compound & symmetry & case & functional & result \\
\hline
SrCo$_{2}$Al$_{9}$ & P6/mmm, #191 & (10-11) surface plane, without spin polarization & r²SCAN & work function 3.71 eV \\
Co$_{5}$Ni & P4/mmm, #123 & - & PBEsol & elastic constant C13 189.4 GPa; elastic constant C33 340.3 GPa; elastic constant C44 168.5 GPa; largest spin moment on one atom 1.687 μB; Poisson's ratio (Hill average) 0.286; longitudinal speed of sound in a polycrystal 6.532 km/s \\
ScF3 & Pm-3m & interstitial Cu & r2SCAN with HSE06 band edges & unpaired electrons (charge +2) 1; unpaired electrons (charge +1) 0.00; unpaired electrons (charge -1) 0.00 \\
Ag2GaAlSe4 & I-4 & (101) surface, ending in Ag over Se, Ag, Se and Ga, from the bulk band edges & HSE06 & surface ionization energy 5.91 eV \\